First-principles data

* Rb2Pu3AsO12 (P-1): r²SCAN+U magnetization 0.26 T
* trigonal Ni3Sr4O9 (P321): r²SCAN+U magnetization 0.039 T
* SrPuCl4 (C2/c): r²SCAN+rVV10 magnetization 0.44 T
* tetragonal Co5V2Ta (I4/mmm): r²SCAN magnetization 0.96 T, spin polarization at the Fermi level 69 %
* Sr7La (Fm-3m): r²SCAN magnetization 0.061 T, spin polarization at the Fermi level -41 %
* monoclinic NbRbCsI6 (C2): r²SCAN+rVV10 magnetization 0.027 T
* Sc3NiSn2 (Pnma): r²SCAN magnetization 0.063 T, spin polarization at the Fermi level 5 %
* tetragonal Ir4FeTi5 (P4/mmm): r²SCAN magnetization 0.049 T, spin polarization at the Fermi level 28 %
* Tl2AgPu3O12 (C2/m): r²SCAN magnetization 0.039 T
* tetragonal GaCo2Ge (P4/mmm): r²SCAN magnetization 0.36 T, spin polarization at the Fermi level 26 %
* monoclinic Am8Sb3O8 (C2/m): r²SCAN magnetization 1.46 T, spin polarization at the Fermi level 92 %
* KGdP2O7·2H2O (P21/c): r²SCAN magnetization 0.39 T
* tetragonal Mg4Sc5Y (P4/mmm): r²SCAN magnetization 0.012 T, spin polarization at the Fermi level 1 %
* cubic RhMnZr2 (Fm-3m): r²SCAN magnetization 0.36 T, spin polarization at the Fermi level -33 %
* Cs3Ti2Br9 (Cmc21): r²SCAN+U+rVV10 magnetization 0.050 T
* Cs2La2PaS6 (C2/m): r²SCAN+rVV10 magnetization 0.031 T
* Th2Zn17-type Fe17Gd2: r²SCAN magnetization 1.28 T, spin polarization at the Fermi level -48 % [lab value: saturation magnetisation = 1.02 T (Th2Zn17 type, 4.2 K)]
* tetragonal Ni2ScB2 (I4/mmm): r²SCAN magnetization 0.069 T, spin polarization at the Fermi level 13 %
* triclinic VCuSb2S6 (P1): r²SCAN+rVV10 magnetization 0.00 T
* CrSCl (Pmmn): r²SCAN+rVV10 magnetization 0.58 T
* monoclinic UTl3Br2Cl6 (C2/m): r²SCAN+rVV10 magnetization 0.029 T
* monoclinic FeMn2Se4 (C2/m): r²SCAN magnetization 0.33 T, spin polarization at the Fermi level 100 %
* Ag4Co2F9 (C2/c): r²SCAN+U magnetization 0.38 T, spin polarization at the Fermi level -100 %
* WMnIr2 (P4/mmm): r²SCAN magnetization 0.33 T, spin polarization at the Fermi level -6 %